Computed values

| Formula | Symmetry | Functional | Unit cell volume [Å³] | Number of atoms in the cell | Volume per atom [Å³] |
|---|---|---|---|---|---|
| Al2 Ga2 N3 Sb1 | Cm | PET-OMAD-S (machine-learned potential) | 259.7 | 16 | 16.23 |
| β-mercurous molybdate | - | r2SCAN+rVV10 | 485.8 | 28 | 17.35 |